DFT results

## ZrNb3Sn2C2 (P3m1)
r²SCAN results
per-atom electron population of the occupied Zr(4d) states: 3.0
occupied Zr 4d band center relative to the Fermi level: -2.99 eV
per-atom electron population of the occupied Nb(4d) states: 4.1
occupied Nb 4d band center relative to the Fermi level: -3.19 eV
per-atom electron population of the occupied Sn(5s) states: 1.4
occupied Sn 5s band center relative to the Fermi level: -7.92 eV

## AsPSr<sub>2</sub>Zn (No. 11)
r2SCAN+rVV10 results
per-atom electron population of the occupied P(3p) states: 4.9
VBM-referenced center of mass of the occupied P 3p partial DOS: -1.77 eV

## Ag<sub>2</sub>F<sub>6</sub>ScTl (No. 148)
r²SCAN results
per-atom electron population of the occupied Tl(6s) states: 1.9
VBM-referenced center of mass of the occupied Tl 6s partial DOS: -2.27 eV
per-atom electron population of the occupied Tl(6p) states: 0.4
VBM-referenced center of mass of the occupied Tl 6p partial DOS: -3.62 eV
per-atom electron population of the occupied Ag(4d) states: 9.9
VBM-referenced center of mass of the occupied Ag 4d partial DOS: -0.52 eV

## Cl<sub>5</sub>LiMgTl<sub>2</sub> (No. 36)
r2SCAN+rVV10 results
per-atom electron population of the occupied Tl(6s) states: 1.9
VBM-referenced center of mass of the occupied Tl 6s partial DOS: -3.23 eV
per-atom electron population of the occupied Tl(6p) states: 0.8
per-atom electron population of the occupied Cl(3p) states: 5.6
VBM-referenced center of mass of the occupied Cl 3p partial DOS: -2.39 eV

## FrAsBrF3 (C2/m)
r²SCAN results
per-atom electron population of the occupied As(4s) states: 1.6
VBM-referenced center of mass of the occupied As 4s partial DOS: -7.90 eV
per-atom electron population of the occupied As(4p) states: 1.4
VBM-referenced center of mass of the occupied As 4p partial DOS: -5.02 eV
per-atom electron population of the occupied Br(4p) states: 5.6
VBM-referenced center of mass of the occupied Br 4p partial DOS: -0.73 eV

## La2RuAgIn (P21/m)
r²SCAN results
per-atom electron population of the occupied Ag(4d) states: 9.7
occupied Ag 4d band center relative to the Fermi level: -5.08 eV
per-atom electron population of the occupied In(5s) states: 1.2
occupied In 5s band center relative to the Fermi level: -5.62 eV
per-atom electron population of the occupied In(5p) states: 2.1
occupied In 5p band center relative to the Fermi level: -2.42 eV

## In<sub>4</sub>PdYb (No. 63)
r²SCAN results
per-atom electron population of the occupied Yb(5d) states: 1.8
occupied Yb 5d band center relative to the Fermi level: -3.17 eV
per-atom electron population of the occupied Yb(4f) states: 13.8
occupied Yb 4f band center relative to the Fermi level: -0.33 eV
per-atom electron population of the occupied Pd(4d) states: 9.3
occupied Pd 4d band center relative to the Fermi level: -3.49 eV

## Sr5Fe3W2O15 (I4/m)
r2SCAN+U results
per-atom electron population of the occupied Fe(3d) states: 5.8
occupied Fe 3d band center relative to the Fermi level: -6.35 eV
per-atom electron population of the occupied W(5d) states: 3.0
occupied W 5d band center relative to the Fermi level: -6.65 eV
per-atom electron population of the occupied O(2p) states: 5.1
occupied O 2p band center relative to the Fermi level: -4.50 eV

## MgSc<sub>2</sub>Zr (No. 99)
r²SCAN results
per-atom electron population of the occupied Sc(3d) states: 1.9
occupied Sc 3d band center relative to the Fermi level: -0.86 eV
per-atom electron population of the occupied Zr(4d) states: 3.4
occupied Zr 4d band center relative to the Fermi level: -1.03 eV

## GdPPt (No. 187)
r²SCAN results
per-atom electron population of the occupied P(3p) states: 3.8
occupied P 3p band center relative to the Fermi level: -4.04 eV

## Ga<sub>4</sub>Ni<sub>3</sub>Ru (No. 123)
r²SCAN results
per-atom electron population of the occupied Ni(3d) states: 8.9
occupied Ni 3d band center relative to the Fermi level: -2.25 eV
per-atom electron population of the occupied Ru(4d) states: 7.6
occupied Ru 4d band center relative to the Fermi level: -2.40 eV
per-atom electron population of the occupied Ga(4s) states: 1.0
occupied Ga 4s band center relative to the Fermi level: -7.87 eV

## Al<sub>4</sub>W<sub>3</sub> (No. 139)
r²SCAN results
per-atom electron population of the occupied W(5d) states: 5.2
occupied W 5d band center relative to the Fermi level: -2.25 eV
per-atom electron population of the occupied Al(3p) states: 2.2
occupied Al 3p band center relative to the Fermi level: -3.65 eV